Calculated properties

| crystal | theory | remark | number density of carriers of each sign without doping at room temperature [per cm³] | number density of carriers of each sign without doping at 600 K [per cm³] | number density of carriers of each sign without doping at 900 K [per cm³] |
|---|---|---|---|---|---|
| CrB-type strontium monogermanide | r2SCAN + SOC | The undoped crystal's own electrons and holes change the coefficient by 10 μV/K or more up to 10²¹ per cm³ at 300 K, up to 10²¹ at 600 K and up to 10²¹ at 900 K, and the second set's often at heavier doping and lower temperature too. Those values, of which some even have their sign reversed, hang on the overlap, and on giving electrons and holes the same relaxation time. r2SCAN can close a real gap | 9.5e+20 | 9.9e+20 | 1.1e+21 |